DFT results

DFT-r2SCAN run on hexagonal scandium iridium boride (ScIr4B) in P6/mmm, hexagonal finished: unscreened plasma frequency = 3.55 eV, Fermi velocity vF (rms) = 3.27 ×10⁵ m/s, figure of merit ρ0λ = 14.1 ×10⁻¹⁶ Ω m², lowest plasma frequency ωp = 3.20 eV, largest intraband plasma frequency = 4.16 eV, resistivity–mean free path product along the best axis = 10.2 ×10⁻¹⁶ Ω m²
DFT-r2SCAN run on La2Ni3Sn5 in Ibam finished: unscreened plasma frequency = 2.88 eV, Fermi velocity vF (rms) = 4.49 ×10⁵ m/s, figure of merit ρ0λ = 28.7 ×10⁻¹⁶ Ω m², lowest plasma frequency ωp = 2.29 eV, largest intraband plasma frequency = 3.35 eV, resistivity–mean free path product along the best axis = 21.6 ×10⁻¹⁶ Ω m²
DFT-r2SCAN run on rhombohedral intermetallic Y3TiNi8 in R3m, rhombohedral finished: unscreened plasma frequency = 2.44 eV, Fermi velocity vF (rms) = 2.21 ×10⁵ m/s, figure of merit ρ0λ = 19.7 ×10⁻¹⁶ Ω m², lowest plasma frequency ωp = 2.10 eV, largest intraband plasma frequency = 2.59 eV, resistivity–mean free path product along the best axis = 17.6 ×10⁻¹⁶ Ω m²
DFT-r2SCAN run on monoclinic hafnium nickel sulfide (Hf6Ni2S) in C2/m, monoclinic finished: unscreened plasma frequency = 2.87 eV, Fermi velocity vF (rms) = 2.80 ×10⁵ m/s, figure of merit ρ0λ = 18.1 ×10⁻¹⁶ Ω m², lowest plasma frequency ωp = 2.06 eV, largest intraband plasma frequency = 3.74 eV, resistivity–mean free path product along the best axis = 11.9 ×10⁻¹⁶ Ω m²